First-principles data

crystal  symmetry  system  method  maximum power factor divided by relaxation time at 300 K [×10¹⁰ W/(m K² s)]  maximum power factor divided by relaxation time at 600 K [×10¹⁰ W/(m K² s)]  maximum power factor divided by relaxation time at 900 K [×10¹⁰ W/(m K² s)]
trigonal ScAlWO6  P-31c  mobile holes (h⁺)  HSE06 + spin-orbit coupling  22  40  46